First-principles data

Compound, Case, Functional, Remark, Result
amorphous Al2SiO5, "Y on Al's site, mean over sites", hybrid DFT (HSE06), this method missed its lab check; a learned potential made the glass; HSE06 spreads holes too much in silica; only 1 of 6 sites gave a value, "E_vert(0→+1) referenced to the valence band maximum -0.43 eV; 0 → +1 charge transition level below the conduction band bottom, atoms fixed in the relaxed structure of charge state 0 6.33 eV; E_vert(-1→0) referenced to the valence band maximum 4.60 eV; -1 → 0 charge transition level below the conduction band bottom, atoms fixed in the relaxed structure of charge state -1 1.15 eV"
amorphous Si2N2O, "Se on N's site, mean over sites", hybrid DFT (HSE06), this method missed its lab check in oxides; a learned potential made the glass, "E_vert(0→-1) referenced to the valence band maximum 3.25 eV; 0 → -1 charge transition level below the conduction band bottom, atoms fixed in the relaxed structure of charge state 0 1.33 eV"
amorphous Al₄₀O₆₀, "interstitial silver, mean over sites", hybrid DFT (HSE06), this method missed its lab check; a learned potential made the glass; only 3 of 6 sites gave a value, "E_vert(+3→+2) referenced to the valence band maximum 1.01 eV; +3 → +2 charge transition level below the conduction band bottom, atoms fixed in the relaxed structure of charge state +3 4.36 eV"
amorphous La2Si2O7, "B on Si's site, mean over sites", hybrid DFT (HSE06), this method missed its lab check; a learned potential made the glass, "E_vert(0→-1) referenced to the valence band maximum 3.04 eV; 0 → -1 charge transition level below the conduction band bottom, atoms fixed in the relaxed structure of charge state 0 2.80 eV"
amorphous Ga₄₀O₆₀, "iron on the gallium site, mean over sites", hybrid DFT (HSE06), this method missed its lab check; a learned potential made the glass, "E_vert(+1→0) referenced to the valence band maximum 2.49 eV; +1 → 0 charge transition level below the conduction band bottom, atoms fixed in the relaxed structure of charge state +1 1.27 eV; E_vert(-1→0) referenced to the valence band maximum 2.17 eV; -1 → 0 charge transition level below the conduction band bottom, atoms fixed in the relaxed structure of charge state -1 1.58 eV"
amorphous O₇₁.₄₃Ta₂₈.₅₇, "antimony on the tantalum site, mean over sites", hybrid DFT (HSE06), this method missed its lab check; a learned potential made the glass, "E_vert(-2→-1) referenced to the valence band maximum 1.17 eV; -2 → -1 charge transition level below the conduction band bottom, atoms fixed in the relaxed structure of charge state -2 3.71 eV"
amorphous Hf₁₈.₁₈N₁₈.₁₈O₄₅.₄₅Si₁₈.₁₈, "phosphorus on the silicon site, mean over sites", hybrid DFT (HSE06), this method missed its lab check in oxides; a learned potential made the glass; only 1 of 6 sites gave a value, "E_vert(0→+1) referenced to the valence band maximum 1.60 eV; 0 → +1 charge transition level below the conduction band bottom, atoms fixed in the relaxed structure of charge state 0 2.71 eV"
amorphous Ge₃₃.₃₃O₆₆.₆₇, "tantalum on the germanium site, mean over sites", hybrid DFT (HSE06), this method missed its lab check; a learned potential made the glass; only 2 of 6 sites gave a value, "E_vert(0→+1) referenced to the valence band maximum 3.65 eV; 0 → +1 charge transition level below the conduction band bottom, atoms fixed in the relaxed structure of charge state 0 1.65 eV; E_vert(-1→0) referenced to the valence band maximum 1.76 eV; -1 → 0 charge transition level below the conduction band bottom, atoms fixed in the relaxed structure of charge state -1 3.54 eV"
amorphous Al₂₅Hf₁₂.₅O₆₂.₅, "aluminum-site vacancy, mean over sites", hybrid DFT (HSE06), this method missed its lab check; a learned potential made the glass; only 3 of 6 sites gave a value, "E_vert(-3→-2) referenced to the valence band maximum 0.67 eV; -3 → -2 charge transition level below the conduction band bottom, atoms fixed in the relaxed structure of charge state -3 5.08 eV"
amorphous Nb₂₈.₅₇O₇₁.₄₃, "hafnium on the niobium site, mean over sites", hybrid DFT (HSE06), this method missed its lab check; a learned potential made the glass, "E_vert(0→-1) referenced to the valence band maximum 2.70 eV; 0 → -1 charge transition level below the conduction band bottom, atoms fixed in the relaxed structure of charge state 0 1.59 eV"